Calculated properties

AgZn3Ga4 (C2/m)
functional: r²SCAN
ρλ figure of merit along the worst transport axis: 16.6 ×10⁻¹⁶ Ω m²

monoclinic Sr$_{2}$Au$_{2}$In$_{3}$ (C2/m)
functional: r²SCAN
ρλ figure of merit along the worst transport axis: 29.7 ×10⁻¹⁶ Ω m²

Sr11Au4In9 (Cmmm)
functional: r²SCAN
ρλ figure of merit along the worst transport axis: 75.0 ×10⁻¹⁶ Ω m²

monoclinic La$_{6}$MgCo$_{2}$ (C2/m)
functional: r²SCAN
ρλ figure of merit along the worst transport axis: 34.5 ×10⁻¹⁶ Ω m²

orthorhombic YIr$_{2}$B$_{2}$ (Fddd)
functional: r²SCAN
ρλ figure of merit along the worst transport axis: 22.4 ×10⁻¹⁶ Ω m²

hexagonal V$_{4}$SiC$_{2}$P (P-6m2)
functional: r²SCAN
ρλ figure of merit along the worst transport axis: 12.4 ×10⁻¹⁶ Ω m²

hexagonal Sc$_{3}$Zr$_{3}$RhTe$_{2}$ (P-62m)
functional: r²SCAN
ρλ figure of merit along the worst transport axis: 70.7 ×10⁻¹⁶ Ω m²
spin polarisation of the current: 15 %

orthorhombic BaCaInN (Cmcm)
functional: r2SCAN+rVV10
ρλ figure of merit along the worst transport axis: 799 ×10⁻¹⁶ Ω m²